Simulation summary

Task: estimate the r2SCAN+rVV10 result for amorphous Ga71Mg29 oxide (remark: a learned potential made the glass).
Answer: density 4.69 g/cm³

Q: What does DFT (r2SCAN) give for YSc4N5 in P4/nmm?
A: The density is 4.65 g/cm³, the energy above competing phases is 46 meV/atom and the cohesive energy is 6.51 eV/atom.

Q: What does DFT (r2SCAN) give for Zr7WB16 in P6/mmm?
A: The density is 6.86 g/cm³, the energy above competing phases is 31 meV/atom, the cohesive energy is 7.06 eV/atom and the states at Fermi level is 0.18 per eV per atom.

Task: estimate the DFT (PBEsol) result for Sn7Rh12Sr2 in P-6, no. 174.
Answer: density 9.74 g/cm³, energy above competing phases 46 meV/atom and states at Fermi level 0.63 per eV per atom

Q: What does DFT (r2SCAN) give for Ni2GeSi in P21/m?
A: The density is 7.18 g/cm³, the energy above competing phases is 30 meV/atom, the cohesive energy is 4.81 eV/atom and the states at Fermi level is 0.28 per eV per atom.

Q: What does r2SCAN+rVV10 give for a-Si20Te80 (remark: a learned potential made the glass)?
A: The density is 4.913 g/cm³, the Young's modulus is 17.701 GPa, the mean coordination is 2.500, the mean bond length is 2.640 Å and the formation energy is 0.055 eV/atom.

Task: estimate the DFT (r2SCAN) result for Al3B28 in P1, no. 1.
Answer: density 2.62 g/cm³

Q: What does r2SCAN+rVV10 give for Ge3S5 in C2221?
A: The density is 3.34 g/cm³, the energy above competing phases is 9 meV/atom and the cohesive energy is 3.81 eV/atom.

Task: estimate the r2SCAN+rVV10 result for Sb2B3N3Te2S in P321.
Answer: density 4.60 g/cm³, energy above competing phases 26 meV/atom and cohesive energy 5.10 eV/atom

Task: estimate the DFT (r2SCAN) result for AgGa3 in R-3m.
Answer: density 7.56 g/cm³, energy above competing phases 75 meV/atom, cohesive energy 2.78 eV/atom and states at Fermi level 0.30 per eV per atom

Q: What does DFT (r2SCAN) give for a disordered solid solution of Mg0.938Cr0.062O in Fm-3m, no. 225?
A: The density is 3.72 g/cm³.

Task: estimate the r2SCAN+U result for IrNiSbO6 in P4_2nm, no. 102.
Answer: density 7.97 g/cm³ and energy above competing phases 34 meV/atom